{"formula": "Ba2Si", "sg": "Pnma", "case": "(010) surface, 7.9 Å film", "xc": "HSE06", "remark": "doubtful", "calculated bandgap [eV]": 0.27}